Simulation summary

CaSnMoO6 (space group P312, No. 149)
functional: r2SCAN meta-GGA
cell volume: 120.0 Å³
number of formula units Z: 1

Cr$_2$SbO$_6$ (space group P4$_2$/mnm, #136)
functional: PBE+U
cell volume: 195.7 Å³
number of formula units Z: 2

LuInN2 (space group R-3m)
functional: r2SCAN+rVV10
cell volume (hexagonal axes, Z = 3): 154.4 Å³
volume per atom: 12.87 Å³

Mn$_2$CrCo (space group Pmm2, #25)
functional: DFT (PBE)
cell volume: 43.08 Å³
number of atoms in the cell: 4